When Cu2CdSiTe2S2 (C2, no. 5) is calculated with a model fitted to full electron-phonon transport (PBEsol, on bands fitted to HSE06's, with spin-orbit coupling), the peak power factor with electrons is 9.7 μW/(cm K²).